{"compound": "Ag2Au3Sn2", "space_group": "P-1", "method": "r²SCAN", "hyperbolic bandwidth [eV]": 0.00, "absorptive part ε2 of the interband dielectric function averaged from 800 to 2500 nm": 42}
{"compound": "Y2Pt2In", "space_group": "P4/mbm", "system": "+3% biaxial strain in the (001) plane, other dimensions held", "method": "r²SCAN", "E(ε) − E(0) [meV atom⁻¹]": 27.52, "mean in-plane stress (negative in compression) [GPa]": 6.258}
{"compound": "K2SiS4", "space_group": "C2/m", "method": "HSE06", "computed direct band gap [eV]": 3.48, "computed E_gap with SO coupling [eV]": 3.42}
{"compound": "Ba3In2Ge2", "space_group": "Immm", "method": "r²SCAN", "5p orbital population per Ba atom (occupied states)": 6.0, "band center ε_5p − EF of occupied Ba states [eV]": -14.04, "5s orbital population per In atom (occupied states)": 1.2, "band center ε_5s − EF of occupied In states [eV]": -5.70, "5p orbital population per In atom (occupied states)": 2.5, "band center ε_5p − EF of occupied In states [eV]": -2.42}